| formula | symmetry | case | method | remark | result | lab value |
|---|---|---|---|---|---|---|
| tetragonal Dy$_{2}$Pd$_{3}$ZnSi$_{4}$ | P$\bar{4}$m2 | - | MACE-MPA-0 (machine-learned potential) | - | shear modulus (VRH average) 41.05 GPa; modulus of elasticity (Hill average) 110.8 GPa; single-crystal elastic constant C11 174.9 GPa; single-crystal elastic constant C12 76.31 GPa; single-crystal elastic constant C13 108.0 GPa; single-crystal elastic constant C33 173.4 GPa | - |
| orthorhombic In$_{3}$GaAl$_{2}$As$_{6}$ | Pmm2 | - | PET-OMAD-S (machine-learned potential) | - | shear modulus (VRH average) 28.69 GPa; modulus of elasticity (Hill average) 74.15 GPa; Poisson's ratio (Voigt–Reuss–Hill average) 0.292; calculated Vickers hardness (empirical relation) 4.332 GPa; polycrystalline longitudinal sound velocity 4.422 km s⁻¹; aggregate shear-wave velocity V$_{S}$ 2.396 km s⁻¹ | - |
| tetragonal Cd$_{4}$SSe$_{2}$Te | P4mm | - | PET-MAD-S 1.6 (machine-learned potential) | - | shear modulus (VRH average) 23.45 GPa; modulus of elasticity (Hill average) 61.45 GPa; single-crystal elastic constant C11 99.16 GPa; single-crystal elastic constant C12 41.72 GPa; single-crystal elastic constant C13 41.28 GPa; single-crystal elastic constant C33 57.58 GPa | - |
| rhombohedral MnAl$_{2}$SnO$_{6}$ | R3 | - | rigid-ion Morse (force field) | - | shear modulus (VRH average) 88.89 GPa; modulus of elasticity (Hill average) 229.0 GPa; single-crystal elastic constant C11 356.8 GPa; single-crystal elastic constant C12 147.6 GPa; single-crystal elastic constant C13 92.57 GPa; single-crystal elastic constant C33 272.4 GPa | - |
| Mn4AuAl5 | P4/mmm | - | PET-OMat-S (machine-learned potential) | - | shear modulus (VRH average) 70.04 GPa; modulus of elasticity (Hill average) 179.8 GPa; single-crystal elastic constant C11 284.4 GPa; single-crystal elastic constant C12 80.52 GPa; single-crystal elastic constant C13 96.98 GPa; single-crystal elastic constant C33 163.6 GPa | - |
| tetragonal ordered Si$_{0.5}$Ge$_{0.5}$O$_{2}$ | I$\bar{4}$ | - | MACE-MPA-0 (machine-learned potential) | - | shear modulus (VRH average) 24.93 GPa; modulus of elasticity (Hill average) 57.39 GPa; single-crystal elastic constant C11 73.12 GPa; single-crystal elastic constant C12 -19.21 GPa; single-crystal elastic constant C13 20.29 GPa; single-crystal elastic constant C33 69.10 GPa | - |
| rhombohedral Sr$_{3}$Sc$_{4}$O$_{9}$ | R$\bar{3}$ | - | MACE-MPA-0 (machine-learned potential) | - | shear modulus (VRH average) 67.01 GPa; modulus of elasticity (Hill average) 171.3 GPa; single-crystal elastic constant C11 235.8 GPa; single-crystal elastic constant C12 90.15 GPa; single-crystal elastic constant C13 56.03 GPa; single-crystal elastic constant C33 283.5 GPa | - |
| triclinic C$_{4}$Cl$_{4}$S$_{3}$ | P$\bar{1}$ | - | PET-MAD-S 1.6+D3(BJ) (machine-learned potential) | - | shear modulus (VRH average) 4.44 GPa; modulus of elasticity (Hill average) 11.51 GPa; Poisson's ratio (Voigt–Reuss–Hill average) 0.296 | - |
| BaFeAsO6 | P312 | - | MACE-MPA-0 (machine-learned potential) | not the ground state | shear modulus (VRH average) 34.42 GPa; modulus of elasticity (Hill average) 89.52 GPa; single-crystal elastic constant C11 128.9 GPa; single-crystal elastic constant C12 48.11 GPa; single-crystal elastic constant C13 49.15 GPa; single-crystal elastic constant C33 122.6 GPa | - |
| hexagonal Zr$_{3}$PtGa$_{5}$ | P$\bar{6}$2m | - | MACE-MPA-0 (machine-learned potential) | - | shear modulus (VRH average) 51.94 GPa; modulus of elasticity (Hill average) 136.7 GPa; single-crystal elastic constant C11 167.9 GPa; single-crystal elastic constant C12 97.11 GPa; single-crystal elastic constant C13 101.0 GPa; single-crystal elastic constant C33 182.9 GPa | - |
| tetragonal AlGa$_{2}$PAs$_{2}$ | I$\bar{4}$m2 | - | SevenNet-l3i5 (machine-learned potential) | - | shear modulus (VRH average) 33.67 GPa; modulus of elasticity (Hill average) 86.48 GPa; single-crystal elastic constant C11 118.5 GPa; single-crystal elastic constant C12 30.92 GPa; single-crystal elastic constant C13 51.66 GPa; single-crystal elastic constant C33 95.46 GPa | - |
| La2Br4ICl | Amm2 | - | PBEsol | - | shear modulus (VRH average) 8.94 GPa; modulus of elasticity (Hill average) 22.05 GPa; highest Gamma-point phonon wavenumber of the calculated cell 216.0 1/cm; formation energy referenced to the Cmcm phases of LaBr$_{2}$I and LaBr$_{2}$Cl 4.921 meV/atom; Poisson's ratio (Voigt–Reuss–Hill average) 0.233; polycrystalline longitudinal sound velocity 2.292 km s⁻¹ | - |
| trigonal LaScGeN$_{2}$O$_{2}$ | P3m1 | - | MACE-MPA-0 (machine-learned potential) | doubtful: the cell is unstable against strain in DFT | shear modulus (VRH average) 25.27 GPa; modulus of elasticity (Hill average) 70.83 GPa; single-crystal elastic constant C11 162.5 GPa; single-crystal elastic constant C12 90.02 GPa; single-crystal elastic constant C13 82.34 GPa; single-crystal elastic constant C33 264.6 GPa | - |
| MnFe3Co | Imm2 | - | MEAM (force field) | - | shear modulus (VRH average) 51.82 GPa; modulus of elasticity (Hill average) 141.7 GPa; Poisson's ratio (Voigt–Reuss–Hill average) 0.367; polycrystalline longitudinal sound velocity 5.558 km s⁻¹; aggregate shear-wave velocity V$_{S}$ 2.546 km s⁻¹; Debye temperature Θ$_{D}$ from the average sound velocity 376.4 K | - |
| Mg3SSeTe | Imm2, #44 | - | PET-OMat-S (machine-learned potential) | - | shear modulus (VRH average) 15.55 GPa; modulus of elasticity (Hill average) 41.73 GPa; Poisson's ratio (Voigt–Reuss–Hill average) 0.341; polycrystalline longitudinal sound velocity 4.568 km s⁻¹; aggregate shear-wave velocity V$_{S}$ 2.242 km s⁻¹; Debye temperature Θ$_{D}$ from the average sound velocity 247.2 K | - |
| hexagonal NbB$_{2}$ | - | - | MACE-MPA-0 (machine-learned potential) | - | shear modulus (VRH average) 196.4 GPa; modulus of elasticity (Hill average) 473.9 GPa; single-crystal elastic constant C11 543.7 GPa; single-crystal elastic constant C12 94.20 GPa; single-crystal elastic constant C13 197.5 GPa; single-crystal elastic constant C33 366.8 GPa | Young's modulus = 630 GPa |
| monoclinic BaMgYWO$_{6}$ | Cm | - | MACE-MPA-0 (machine-learned potential) | - | shear modulus (VRH average) 50.32 GPa; modulus of elasticity (Hill average) 132.5 GPa; Poisson's ratio (Voigt–Reuss–Hill average) 0.317; polycrystalline longitudinal sound velocity 5.460 km s⁻¹; aggregate shear-wave velocity V$_{S}$ 2.827 km s⁻¹; Debye temperature Θ$_{D}$ from the average sound velocity 391.0 K | - |
| CrFePt6 | P4/mmm | 1 + 1 superlattice | PET-OMat-S (machine-learned potential) | - | shear modulus (VRH average) 82.54 GPa; modulus of elasticity (Hill average) 215.4 GPa; Poisson's ratio (Voigt–Reuss–Hill average) 0.305; polycrystalline longitudinal sound velocity 4.063 km s⁻¹; aggregate shear-wave velocity V$_{S}$ 2.153 km s⁻¹; Debye temperature Θ$_{D}$ from the average sound velocity 291.1 K | - |
| Hf2TaIn | P4/mmm | - | PET-OMat-S (machine-learned potential) | - | shear modulus (VRH average) 46.11 GPa; modulus of elasticity (Hill average) 122.2 GPa; single-crystal elastic constant C11 146.4 GPa; single-crystal elastic constant C12 129.3 GPa; single-crystal elastic constant C13 90.66 GPa; single-crystal elastic constant C33 141.1 GPa | - |
| rhombohedral Sr$_{2}$PtZn | R3m | - | PET-OMat-S (machine-learned potential) | - | shear modulus (VRH average) 15.48 GPa; modulus of elasticity (Hill average) 40.37 GPa; single-crystal elastic constant C11 62.55 GPa; single-crystal elastic constant C12 32.58 GPa; single-crystal elastic constant C13 14.05 GPa; single-crystal elastic constant C33 64.49 GPa | - |
| Al3B2NP4 | R3m | - | PET-MAD-S 1.6 (machine-learned potential) | - | shear modulus (VRH average) 81.59 GPa; modulus of elasticity (Hill average) 198.8 GPa; single-crystal elastic constant C11 213.6 GPa; single-crystal elastic constant C12 47.25 GPa; single-crystal elastic constant C13 60.64 GPa; single-crystal elastic constant C33 313.6 GPa | - |
| tetragonal Pt$_{5}$Li | P4/mmm | - | PET-OMat-S (machine-learned potential) | - | shear modulus (VRH average) 49.38 GPa; modulus of elasticity (Hill average) 130.2 GPa; single-crystal elastic constant C11 284.7 GPa; single-crystal elastic constant C12 63.16 GPa; single-crystal elastic constant C13 93.77 GPa; single-crystal elastic constant C33 111.4 GPa | - |
| tetragonal PtCo$_{3}$Al$_{4}$ | P4/mmm | - | PET-OMat-S (machine-learned potential) | - | shear modulus (VRH average) 88.41 GPa; modulus of elasticity (Hill average) 227.5 GPa; single-crystal elastic constant C11 301.0 GPa; single-crystal elastic constant C12 84.94 GPa; single-crystal elastic constant C13 149.4 GPa; single-crystal elastic constant C33 228.3 GPa | - |
| trigonal Al$_{3}$BP$_{3}$Sb | P3m1 | - | PET-OMAD-S (machine-learned potential) | - | shear modulus (VRH average) 23.39 GPa; modulus of elasticity (Hill average) 63.89 GPa; single-crystal elastic constant C11 110.3 GPa; single-crystal elastic constant C12 59.68 GPa; single-crystal elastic constant C13 48.40 GPa; single-crystal elastic constant C33 194.2 GPa | - |